r2SCAN with spin–orbit coupling predicts that hole carriers in hexagonal LaPdSb (lanthanum palladium antimonide) (P63/mmc) (remark: The undoped crystal's own electrons and holes change the coefficient by 10 μV/K or more up to 10²⁰ per cm³ at 300 K, up to 10²⁰ at 600 K and up to 10²⁰ at 900 K, and the second set's often at heavier doping and lower temperature too. Those values, of which some even have their sign reversed, hang on the overlap, and on giving electrons and holes the same relaxation time) has a Seebeck coefficient at 900 K (doping 1e+18 per cm³) of 2 μV/K, a Seebeck coefficient at 900 K (doping 1e+19 per cm³) of 3 μV/K, a Seebeck coefficient at 900 K (doping 1e+20 per cm³) of 11 μV/K and a Seebeck coefficient at 900 K (doping 1e+21 per cm³) of 37 μV/K.